DFT-r2SCAN predicts that Ba2PdThO6 (R-3) has a volume of the unit cell (hexagonal axes, Z = 3) of 462.9 Å³.

HISS predicts that rhombohedral LiK2BiF6 (R-3) has a conventional cell volume (hexagonal axes, 30 atoms) of 471.1 Å³.

DFT-HSE06 gives Ti2WAl2 (C2/m) a volume of the unit cell (10 atoms) of 159.4 Å³.

BEEF-vdW predicts that hexagonal Nb4InB2P (P-6m2) has a cell volume of 124.1 Å³, a number of atoms in the cell of 8 and a volume per atom of 15.51 Å³.

DFT-r2SCAN gives orthorhombic CaAgAu (Imm2) a unit-cell volume (12 atoms) of 271.1 Å³.

PBE+D3(BJ) predicts that orthorhombic AlB5P6 (Amm2) has a volume of the unit cell (24 atoms) of 391.7 Å³.

DFT-PBEsol predicts that monoclinic Mg2Mn3O8 (C2/m) has a conventional cell volume (Z = 2) of 260.0 Å³ and a volume per atom of 10.00 Å³.

DFT-r2SCAN predicts that K2Ga3Te4 (C2/m) has a cell volume V (Z = 4) of 1240 Å³.

DFT-r2SCAN predicts that orthorhombic ordered Ba0.4Sr0.6O (Immm) has a volume of the conventional unit cell of 375.8 Å³ and a number of atoms in the cell of 20.

r2SCAN+rVV10 predicts that triclinic Na24Er7BiBr48 (P-1) has a volume of the conventional unit cell of 2274 Å³, a number of formula units Z of 1 and a volume per atom of 28.43 Å³.

DFT-PBEsol gives hexagonal Mn3SnGe2 (P6/mmm) a conventional cell volume (Z = 1) of 92.42 Å³.

r2SCAN+rVV10 predicts that monoclinic CsCuSiS3 (P2_1/c) has a volume of the conventional unit cell of 639.6 Å³ and a number of formula units Z of 4.

r2SCAN+SOC gives tetragonal YCuInAl4 (P4/mmm) a unit cell volume (7 atoms) of 131.8 Å³ and a volume per atom of 18.83 Å³.

DFT-r2SCAN predicts that rhombohedral Li3SbS3 (lithium thioantimonite) (R3m) has a unit-cell volume (hexagonal axes) of 419.6 Å³, a number of atoms in the cell of 21 and a volume per atom of 19.98 Å³.

mBEEF gives CaCdAl4 (F-43m) a unit cell volume of 489.5 Å³, a number of atoms in the cell of 24 and a volume per atom of 20.39 Å³.

DFT-r2SCAN gives orthorhombic SmRhBi (Pnma) a volume of the unit cell of 277.7 Å³ and a number of atoms in the cell of 12.